ε-GaSe(0001) on rhombohedral MoS2(0001) by r²SCAN+rVV10 -> work of separation W_sep 0.265 J/m², shortest interatomic distance across the interface 3.54 angstrom, interface dipole potential step ΔV -0.0813 eV
Ag2HgGeTe4 (space group I-4), (110) surface, ending in AgGeTe2 over Te by r²SCAN+rVV10 -> workfunction 4.92 eV